First-principles data

## AuSn5Ge (gold tin germanide) (P6_3/mmc)
r²SCAN results
cell volume V: 398.0 Å³
number of atoms in the cell: 14

## La3Fe4Sn13 intermetallic (Pm-3n)
r²SCAN results
cell volume V: 942.8 Å³
number of formula units Z: 2

## ZnAcGeH (P3m1)
r²SCAN results
cell volume V (Z = 1): 76.28 Å³

## TaNb3V2N6 (tantalum niobium vanadium nitride) (P3m1)
PBE results
cell volume V: 122.8 Å³
number of formula units Z: 1